formula, symmetry, theory, E above hull [meV per atom], crystal binding energy relative to isolated atoms [eV/atom], DOS at EF [per eV per atom], bare Sommerfeld coefficient [mJ/(mol K²)], mass density [g/cm³]
Y2MgN, No. 194, r2SCAN, 112, 4.61, 0.40, 3.76, 4.06
Fe3Ni12Ge, No. 123, r2SCAN, 8, 4.76, 0.59, 22.2, 8.98